CuTiZr (No. 107); r2SCAN; mean interband ε2 from 800 to 2500 nm 42
InZnAsTe (No. 160), F_Te, optimal growth conditions for forming the defect; r2SCAN+rVV10 with HSE06 band edges (remark: further charges may be stable); formation energy with Fermi level in mid gap 1.34 eV
PdIrCo₂Si₂ (No. 115); OFR2; density of states within about 0.4 eV of the Fermi level 0.915 states/eV per atom
F-43m CdTe(100) on R-3m LiCoO2(10-14); r2SCAN+rVV10; work of separation 0.49 J/m²; shortest distance across 2.30 Å; interface dipole 0.68 eV
amorphous Ge₂₀Se₇₁S₉ (at.%); r2SCAN+rVV10 (remark: a learned potential made the glass); electronic dielectric constant 6.23; static dielectric constant 7.75
AgPd₃Ba₈ (No. 166); r2SCAN+rVV10; nearest neighbours (Ba–Pd) 3.15 Å; nearest neighbours (Ba–Ag) 3.29 Å
calcite-type FeBO₃; r2SCAN; shear modulus 102 GPa; Young's modulus 260 GPa [lab value: shear modulus = 115.1 GPa (trigonal, 298 K, Hill average of single-crystal stiffnesses, Brillouin scattering)]
SnZnPt₆Ba₂ (No. 12); r2SCAN; states at Fermi level with spin-orbit coupling 0.30 per eV per atom
Ga₃AgSc₂ (No. 156); PET-OMat-S (machine-learned potential); lowest optical phonon at the zone centre (negative if imaginary) 99.47 cm⁻¹
CeAgCs₂Cl₆ (No. 225); r2SCAN+U; electron density of states mass 11 m_e; effective density of conduction states at 300 K 9.2e+20 per cm³; distance to the next conduction band of its spin 0.00 eV; distance to the conduction bottom of the other spin 0.88 eV; hole density of states mass 24 m_e; effective density of valence states at 300 K 3e+21 per cm³
PdV2O6 (C2/c), at 600 K; r2SCAN; lattice thermal conductivity 2.1 W/(m K); isotopically pure lattice thermal conductivity 2.1 W/(m K); lattice thermal conductivity in 100 nm grains 2.0 W/(m K); lattice thermal diffusivity 0.78 mm²/s; isochoric heat capacity 2.69 MJ/(m³ K); heat capacity weighted anharmonic linewidth percent of frequency 6.5
Ga₂InBa₂ (No. 15); r2SCAN; unscreened plasma energy of free electrons 2.51 eV; least unscreened plasma energy over polarisations 1.74 eV; lowest plasmon 10.14 eV; plasmonic quality −ε1/ε2 at 633 nm 0.12; sunlight absorbed by an opaque piece 45 %; daylight through a 10 nm film 30 %
ScLaSi (No. 129); PBEsol; volume 24.2 Å³/atom
CdPd₂Pt (No. 123); LDA (remark: without LO-TO splitting); highest zone-center phonon 214 cm-1
LiNa₂AsS₄ (No. 121); r2SCAN shifted to the HSE06 gap; calculated onset above band gap 0.79 eV; onset of direct absorption at 10 per μm 4.05 eV; direct absorption at 589 nm 0.00 per μm; efficiency of an ideal solar cell 0.5 μm thick by direct absorption 1.8 %
Ti4Si2N7 (P-3m1); r2SCAN; density 4.42 g/cm³; energy above competing phases 61 meV/atom; cohesive energy 6.35 eV/atom; states at Fermi level 0.25 per eV per atom